crystal & space group & method & remark & total magnetic moment per formula unit [μB] \\
\hline
MnCoGa & I4mm & LDA & - & 3.70 \\
triclinic La$_3$MnW$_5$ReO$_{24}$ & P1 & HSEsol & the magnetic order is undecided & 5.00 \\
AgHgSbSe2 & P21/m & r2SCAN+rVV10 & - & 0.00 \\
cubic Cs$_2$O (cesium monoxide) & Fd$\bar{3}$m & r2SCAN+rVV10 & - & 0.00 \\
U2Ni3Al & P63/mmc & LDA & another spin order may be lower & 1.16 \\
monoclinic HfVS$_4$ & P2/m & PBE+D3(BJ) & - & 1.01 \\
tetragonal MnPt$_4$Ni$_5$ & P4/m & LDA & another spin order may be lower & 5.47 \\
NpN & Fm-3m & HSE06 & another spin order may be lower & 3.60 \\